Crystal & Symmetry & Case & Functional & Remark & Result \\
\hline
triclinic C₂H₁₄F₂Fe₂N₂O₁₀S₂ & P-1 & - & r2SCAN+U+rVV10 and HSE06 & - & static relative permittivity 5.8 \\
orthorhombic Sc₃HfNi₂ & Pmc2₁ & - & r²SCAN & - & reflectance trough wavelength 440 nm; reflectivity at the bottom of the spectral dip 44 % \\
hexagonal NdPdAs & P6₃/mmc & - & r²SCAN & - & 5d orbital population per Nd atom (occupied states) 2.0; occupied Nd 5d band center relative to the Fermi level -3.20 eV; 4d orbital population per Pd atom (occupied states) 9.3; occupied Pd 4d band center relative to the Fermi level -3.69 eV; 4s orbital population per As atom (occupied states) 1.5; occupied As 4s band center relative to the Fermi level -11.75 eV \\
monoclinic SrPbMgO₂ICl & Cm & - & MACE-MPA-0 (machine-learned potential) & - & lowest optical-branch frequency at the BZ center (negative for an imaginary mode) 46.42 cm^-1 \\
NiMn(SeO4)2 & P-3m1 & - & r2SCAN+U & - & electron band mass 0.45 m₀ \\
cubic K₂Pb₂O₃ & I2₁3 & (3 0 1) face & DD-RSH-CAM, as a correction to r2SCAN & - & IP (DD-RSH-CAM, most stable surface) 3.55 eV; depth of the DD-RSH-CAM conduction band minimum below the vacuum level 0.54 eV \\
hexagonal HgP₂ & P6₃/mmc & (11-20) face, 9.9 Å film & r²SCAN & doubtful: it includes the strain energy of another functional's geometry & surface energy 0.54 J m-2 \\
tetragonal BaAu₂Sn₂ & I4/mmm & - & SOGGA & - & density of states N(E) averaged over approximately E_F ± 0.2 eV 0.439 states/eV per atom \\
Y2Ni12As7 & P-6 & - & r²SCAN & - & average Bader charge of Y 1.71 e; average Bader charge of Ni 0.03 e; average Bader charge of As -0.54 e \\
monoclinic K₃La₂USe₆ & C2/m & - & HSE06 & - & theoretical energy band gap 1.40 eV \\
Sr3CaS4 & Cmmm & - & r2SCAN+rVV10 & - & elastic stiffness C11 104 GPa; elastic stiffness C12 19.5 GPa; elastic stiffness C13 45.5 GPa; elastic stiffness C22 130 GPa; elastic stiffness C23 19.8 GPa; elastic stiffness C33 103 GPa \\
monoclinic Sb₂F₇ & P2₁/m & S-on-F substitution, site 2e at 0.34 0.25 0.62, in the growth that favours it most & r2SCAN+rVV10 with HSE06 band edges & further charges may be stable & formation energy E_f of the defect with charge 0 for a Fermi level at the top of the valence band 2.60 eV; formation energy E_f of the defect with charge -1 for a Fermi level at the top of the valence band 5.01 eV \\